{"formula": "hexagonal Sr (0001) grown on orthorhombic BaSiN2 (010)", "xc": "r2SCAN+rVV10", "minimum interfacial distance [Å]": 2.78, "interface dipole Δ [eV]": 2.94}
{"formula": "Pm-3m AuZn(100) on Pnma NiSi(111)", "xc": "r2SCAN+rVV10", "minimum interfacial distance [Å]": 2.34}